{"formula": "LaMg₂ZnP₃", "sg": "#194", "xc": "r²SCAN", "energy offset between the first and second valence bands [eV]": 0.00}
{"formula": "Nb₃B₄", "sg": "#71", "case": "(101) surface plane, outermost layer B, subsurface Nb and B", "xc": "r²SCAN", "outward displacement of the outermost B atoms relative to the slab centre [angstrom]": -0.15}